Simulation summary

## ZB gallium arsenide, zinc-for-gallium substitution next to a magnesium-for-gallium substitution
r2SCAN results
relative energy of the most stable configuration found at 5.67 Å separation (q = -2, closest pair set to zero): -0.10 eV